PdInF6 (P-1), +1.2% uniaxial strain along [100] by DFT (PBEsol) => mean atomic volume 14.1 Å³/atom
RbNbV2O8 (Pnma) by HSE06 hybrid DFT => theoretical VBM–CBM gap 4.00 eV
wurtzite cadmium(II) selenide, chromium-for-cadmium substitution, 1 in 18 by r2SCAN meta-GGA => total magnetic moment per cell 4 μB, maximum local spin moment 3.651 μB
cobalt distannide (C2/m) by r2SCAN meta-GGA => ε2^inter(3 eV) 22, ε2^inter(5 eV) 8.5
LaPdCuSn2 (P21/m) by r2SCAN meta-GGA => ε2^inter(3 eV) 11, ε2^inter(5 eV) 8.2
NiRuAl2 (P4/mmm) by r2SCAN meta-GGA => absorption cross section per particle volume (C_abs/V) for a small sphere immersed in water, 400 to 700 nm 18 μm²/μm³, absorption cross section per particle volume (C_abs/V) for a small sphere immersed in water, 700 to 1350 nm 5.9 μm²/μm³
IrNiCu (I4mm), at 7.5 GPa by DFT (PBEsol) => lowest zone-center optical phonon frequency (negative if imaginary) 153.0 cm⁻¹
Ni(111) on MgCO3(10−14) (calcite structure) by r²SCAN+rVV10 (remark: this method failed a lab check: a work of adhesion's change between two substrates) => work of separation 0.64 J/m^2, Wad (capped at 2γ_metal) 0.64 J/m^2, wetting angle 138 °